DFT results

Holes in BaBi2Ta2O9 (I4/mmm) was studied in r2SCAN+SOC, where its thermoelectric power (TEP) at 300 K with doping of 1e+18 per cubic centimetre equals 647 μV/K, its thermoelectric power (TEP) at 300 K with doping of 1e+19 per cubic centimetre equals 449 μV/K, its thermoelectric power (TEP) at 300 K with doping of 1e+20 per cubic centimetre equals 258 μV/K and its thermoelectric power (TEP) at 300 K with doping of 1e+21 per cubic centimetre equals 89 μV/K.
rhombohedral SrNi4O8 (R-3m) was studied in G0W0 from HSE06, where its smallest same-spin direct gap from G0W0 on top of HSE06 equals 2.17 eV, its spin splitting of the conduction band edge (HSE06+G0W0) equals 0.00 eV, its HSE06+G0W0 band gap equals 2.17 eV and its valence band edge spin splitting (HSE06+G0W0) equals 0.00 eV.
Within r²SCAN, the (110) orthorhombic RhSn2 surface (Cmce) (outermost layer Sn, subsurface Rh) is found to have a work function of 4.46 eV.
tetragonal CrFeRh6 (P4/mmm) was studied in r²SCAN, where its modulus of rigidity (G) equals 134 GPa, its tensile modulus equals 338 GPa, its transverse contraction ratio equals 0.26, its calculated density equals 11.1 g/cm^3, its hydrostatic bulk modulus equals 238 GPa and its universal anisotropic index equals 0.53.